{"compound": "Sn₂AuCuCa", "space_group": "P1", "method": "PBEsol", "volume of the conventional unit cell (20 atoms) [Å³]": 447.0}
{"compound": "ordered Cd₀.₅Hg₀.₅S₀.₅Te₀.₅", "space_group": "R3m", "method": "PBE", "unit cell volume (hexagonal axes, 12 atoms) [Å³]": 376.9, "volume per atom [Å³]": 31.41}
{"compound": "carbon", "space_group": "Ia3̄", "method": "PET-OMat-S (machine-learned potential)", "unit cell volume [Å³]": 90.15, "number of atoms in the cell": 16, "volume per atom [Å³]": 5.635}
{"compound": "HfY₂N₃", "space_group": "P3̄m1", "method": "PET-OMAD-S (machine-learned potential)", "conventional cell volume [Å³]": 78.74, "number of formula units Z": 1}
{"compound": "In₆MgCa₂", "space_group": "P3̄m1", "method": "PBEsol", "cell volume (9 atoms) [Å³]": 232.1, "volume per atom [Å³]": 25.79}
{"compound": "B1 strontium selenide", "method": "r2SCAN", "conventional cell volume (8 atoms) [Å³]": 247.6}
{"compound": "Ba2HfSnO6", "space_group": "Fm-3m", "method": "r2SCAN", "unit cell volume (Z = 4) [Å³]": 572.8}
{"compound": "calcium digermanide", "space_group": "P6/mmm", "method": "PBEsol", "unit-cell volume [Å³]": 68.32, "number of formula units Z": 1}
{"compound": "Ni₂UGe₂", "space_group": "I4/mmm", "method": "r2SCAN", "cell volume (10 atoms) [Å³]": 161.4}
{"compound": "perovskite ErLaO₃", "method": "r2SCAN", "unit cell volume (20 atoms) [Å³]": 298.2, "volume per atom [Å³]": 14.91}
{"compound": "SrCu2Sn2Bi4", "space_group": "P21/m", "method": "r2SCAN", "unit cell volume [Å³]": 490.0, "number of atoms in the cell": 18, "volume per atom [Å³]": 27.22}
{"compound": "LiYS₂", "space_group": "P2/m", "method": "PET-OMAD-S (machine-learned potential)", "unit-cell volume (8 atoms) [Å³]": 171.4}
{"compound": "Li₂NaBN₂", "space_group": "Pnnm", "method": "r2SCAN", "cell volume V (Z = 2) [Å³]": 123.8, "volume per atom [Å³]": 10.32}
{"compound": "cubic thallic oxide", "method": "vdW-DF-cx", "unit cell volume [Å³]": 1203, "number of formula units Z": 16}
{"compound": "SnGa₂ZnSr", "space_group": "Imm2", "method": "PET-OMat-S (machine-learned potential)", "volume of the unit cell (Z = 2) [Å³]": 235.9}
{"compound": "Al₂TeSe", "space_group": "R3m", "method": "PBEsol+D3", "cell volume V (hexagonal axes) [Å³]": 329.2, "number of formula units Z": 3}